First-principles data

Ir₃Ca₅S₆O₆ (P6̄2m) / r2SCAN / spin polarisation near the Fermi level -26.54 % / elastic constant C11 61.61 GPa / elastic constant C12 92.37 GPa / elastic constant C13 45.09 GPa / elastic constant C33 219.4 GPa / elastic constant C44 40.36 GPa
AuCo₂Hf₂ (P4/mbm), (100) face, 3.5 Å film / PBEsol (remark: doubtful) / spin polarisation near the Fermi level -17.32 %
Pt₄TiEu₃ (P4/mmm) / PBEsol / spin polarisation near the Fermi level 86.14 % / highest spin moment of any atom 6.687 μ_B
Fe₃Sr₄LiO₁₂ (Im3̄m) / r²SCAN+rVV10 (remark: doubtful) / spin polarisation near the Fermi level -24.77 %